Simulation summary

Task: estimate the DFT (r2SCAN) result for Ta5Ga2Al (I4/mcm, No. 140).
Answer: volume of the conventional unit cell (Z = 4) 533.8 Å³

Q: What does SevenNet-l3i5 (machine-learned potential) give for CdPtCl6 (R-3)?
A: The cell volume V (hexagonal axes, 24 atoms) is 563.1 Å³.

Task: estimate the DFT-PBE result for GeBi2Te4 (I-4m2, No. 119).
Answer: cell volume 486.6 Å³ and number of atoms in the cell 14

Task: estimate the r²SCAN+rVV10 result for BiNbSe4 (P21/c).
Answer: volume of the unit cell 1290 Å³ and number of atoms in the cell 48

Q: What does DFT-PBEsol give for Na2BiNbO6 (R3, No. 146)?
A: The unit-cell volume (hexagonal axes) is 372.9 Å³ and the number of atoms in the cell is 30.

Q: What does DFT (r2SCAN) give for BaMgAu2Zn (C2, No. 5)?
A: The unit-cell volume (30 atoms) is 717.9 Å³.

Task: estimate the DFT (r2SCAN) result for Ti3CoB (Pm-3m).
Answer: volume of the conventional unit cell (5 atoms) 75.20 Å³

Task: estimate the DFT (r2SCAN) result for Cr3GaC2 (P63/mmc).
Answer: volume of the conventional unit cell (12 atoms) 130.7 Å³

Q: What does DFT-PBEsol give for Nb4O5S5 (P-1, No. 2)?
A: The unit cell volume is 316.0 Å³ and the number of atoms in the cell is 14.

Task: estimate the DFT-PBEsol result for VRuFe4 (F-43m, No. 216) (remark: doubtful).
Answer: cell volume V (Z = 4) 271.8 Å³

Q: What does r²SCAN+D3(BJ) give for HfMo3S6Te2 (P3m1, No. 156)?
A: The cell volume V is 245.8 Å³, the number of atoms in the cell is 12 and the volume per atom is 20.48 Å³.

Q: What does DFT (r2SCAN) give for LaGaGe2 (P4/mmm, No. 123)?
A: The cell volume V is 87.68 Å³ and the number of atoms in the cell is 4.

Task: estimate the hybrid DFT (HSE06) result for CuWO4 (P21/c, No. 14) (remark: not the ground state).
Answer: cell volume V 131.9 Å³ and number of formula units Z 2

Task: estimate the PET-OMat-S (machine-learned potential) result for NiSnSb2 (R3m, No. 160).
Answer: unit cell volume (hexagonal axes) 345.8 Å³ and number of atoms in the cell 12

Q: What does DFT-PBEsol give for Co7NiSi16 (Fm-3m, No. 225)?
A: The cell volume V (96 atoms) is 1203 Å³.

Task: estimate the hybrid DFT (HSE06) result for Hg2Zn3S2Se3 (Imm2, No. 44).
Answer: cell volume 482.7 Å³ and number of atoms in the cell 20